Calculated properties

Al3BC3 [P6_3cm], Al on the B site, site 4b at 1/3 2/3 0.26, in the growth that favours it most by r2SCAN with HSE06 band edges (remark: further charges may be stable) => formation energy (EF = Eg/2) 1.91 eV
EuAg4Ga [Cmmm] by r²SCAN (remark: the magnetic order is undecided) => magnetic moment per atom 0.00 μ_B/atom
Ge2SiS6 [Ibam], conduction electrons by HSE06 + SOC => absolute Seebeck coefficient S(T = 300 K) at doping level N = 1e+18 cm⁻³ -551 μV/K, absolute Seebeck coefficient S(T = 300 K) at doping level N = 1e+19 cm⁻³ -356 μV/K, absolute Seebeck coefficient S(T = 300 K) at doping level N = 1e+20 cm⁻³ -179 μV/K, absolute Seebeck coefficient S(T = 300 K) at doping level N = 1e+21 cm⁻³ -43 μV/K
HfBi [Pmmn] by r2SCAN+rVV10 (remark: metallic, and in good metals electrons carry most of the heat) => B/G 1.85, compressional wave velocity 2.59 km s⁻¹, shear sound velocity 1.45 km s⁻¹, average elastic wave velocity vm 1.62 km s⁻¹, θD 161 K, minimum lattice contribution to the thermal conductivity 0.34 W m⁻¹ K⁻¹